{"compound": "AuAg₃Pd₂", "space_group": "#65", "method": "DFT (r2SCAN)", "remark": "metallic, and in good metals electrons carry most of the heat", "bulk over shear modulus": 3.62, "longitudinal sound speed [km/s]": 3.87, "transverse sound speed [km/s]": 1.74, "mean sound speed [km/s]": 1.96, "Debye temperature [K]": 230, "minimum lattice thermal conductivity [W/(m K)]": 0.63}
{"compound": "Ru₄TiSc₃", "space_group": "#166", "method": "DFT (r2SCAN)", "remark": "metallic, and in good metals electrons carry most of the heat", "bulk over shear modulus": 2.41, "longitudinal sound speed [km/s]": 5.82, "transverse sound speed [km/s]": 3.01, "mean sound speed [km/s]": 3.37, "Debye temperature [K]": 400, "minimum lattice thermal conductivity [W/(m K)]": 1.0}
{"compound": "ZnCdSe₂", "space_group": "#115", "method": "r2SCAN+rVV10", "bulk over shear modulus": 2.97, "longitudinal sound speed [km/s]": 3.98, "transverse sound speed [km/s]": 1.92, "mean sound speed [km/s]": 2.16, "Debye temperature [K]": 219, "minimum lattice thermal conductivity [W/(m K)]": 0.51}
{"compound": "PtRh₃V₁₂", "space_group": "#47", "method": "DFT (r2SCAN)", "remark": "metallic, and in good metals electrons carry most of the heat", "bulk over shear modulus": 2.04, "longitudinal sound speed [km/s]": 6.71, "transverse sound speed [km/s]": 3.65, "mean sound speed [km/s]": 4.07, "Debye temperature [K]": 510, "minimum lattice thermal conductivity [W/(m K)]": 1.4}